Calculated properties

Task: estimate the r2SCAN+rVV10 result for SrGd2O4 (Pnma).
Answer: cell volume V (Z = 4) 417.2 Å³ and volume per atom 14.90 Å³

Q: What does HSE06+D3 give for Li2Mg2Se3 (R-3m)?
A: The conventional cell volume (hexagonal axes, 21 atoms) is 375.5 Å³ and the volume per atom is 17.88 Å³.

Task: estimate the r2SCAN meta-GGA result for Zr2MoIn (P4/mmm).
Answer: volume of the unit cell 81.88 Å³ and number of atoms in the cell 4

Q: What does PET-OMat-S (machine-learned potential) give for cubic barium disilicide?
A: The cell volume (12 atoms) is 310.5 Å³.

Q: What does SevenNet-0 (machine-learned potential) give for RbTlSc2Te4 (P-6m2)?
A: The cell volume is 268.3 Å³ and the number of formula units Z is 1.

Task: estimate the r2SCAN meta-GGA result for WNi4 (I4/m).
Answer: cell volume (10 atoms) 113.6 Å³ and volume per atom 11.36 Å³

Q: What does DFT (PBEsol) give for AgGaSTe (I212121)?
A: The volume of the unit cell (Z = 4) is 399.7 Å³ and the volume per atom is 24.98 Å³.

Task: estimate the r2SCAN meta-GGA result for Tl2BaCd2Se4 (C2/m).
Answer: conventional cell volume (Z = 2) 583.2 Å³

Q: What does rSCAN give for FeH3 (Pm-3m)?
A: The volume of the unit cell is 17.68 Å³ and the number of formula units Z is 1.

Task: estimate the r2SCAN meta-GGA result for Cu6MnWSe8 (P-4m2).
Answer: unit cell volume 349.0 Å³, number of formula units Z 1 and volume per atom 21.81 Å³

Task: estimate the SevenNet-0 (machine-learned potential) result for HgCdSeTe (P3m1).
Answer: unit cell volume 268.3 Å³ and number of formula units Z 2

Q: What does r2SCAN+D4 give for lithium bromide (P63/mmc)?
A: The volume of the unit cell (4 atoms) is 95.40 Å³.

Task: estimate the DFT (PBEsol) result for Lu2YFe3Al3 (R-3m).
Answer: volume of the conventional unit cell (hexagonal axes, 54 atoms) 906.1 Å³

Task: estimate the r2SCAN meta-GGA result for Cs3Al2F9 (P-6m2).
Answer: unit cell volume 506.4 Å³ and number of formula units Z 1

Q: What does DFT (PBEsol) give for barium tritelluride (C2/m)?
A: The volume of the conventional unit cell is 285.4 Å³ and the number of atoms in the cell is 8.

Q: What does r2SCAN meta-GGA give for Ca7CdO8 (P4/mmm)?
A: The unit-cell volume (Z = 1) is 218.6 Å³.

Q: What does HSEsol give for MgCd4Se5 (I-4)?
A: The volume of the unit cell is 550.0 Å³ and the number of atoms in the cell is 20.

Q: What does HSE06 hybrid DFT give for Hf2ZnN (R-3m)?
A: The volume of the conventional unit cell (hexagonal axes, 12 atoms) is 187.1 Å³ and the volume per atom is 15.59 Å³.

Task: estimate the DFT (PBEsol) result for YInSe2 (R3m) (remark: doubtful: it relaxed to a cell whose proportions differ from the given one's by over 8%).
Answer: conventional cell volume (hexagonal axes, Z = 3) 328.2 Å³

Task: estimate the r2SCAN meta-GGA result for Zr3TiTa2Ge4 (Amm2).
Answer: unit-cell volume 356.5 Å³, number of formula units Z 2 and volume per atom 17.82 Å³

Task: estimate the HSE03 result for PtIr2Cu3 (P-6m2).
Answer: conventional cell volume 80.60 Å³, number of formula units Z 1 and volume per atom 13.43 Å³

Task: estimate the r2SCAN+U result for SrIn2CrF8 (P-1).
Answer: unit cell volume 180.7 Å³, number of atoms in the cell 12 and volume per atom 15.06 Å³

Task: estimate the r2SCAN meta-GGA result for Ru3Ir (Fm-3m).
Answer: volume of the conventional unit cell (16 atoms) 233.1 Å³ and volume per atom 14.57 Å³

Task: estimate the r2SCAN meta-GGA result for AuGaZrO4 (C2/c).
Answer: cell volume V (84 atoms) 1144 Å³ and volume per atom 13.62 Å³